SiC, P migration by the vacancy mechanism, 4H, on Si's site, paired with a vacancy of Si, charge -2, unpaired electrons: 1 | RPA+ on r2SCAN's orbitals (remark: The program warned of lost_moment; this method missed its lab check) | hopping barrier within the (0 0 1) plane 3.29 eV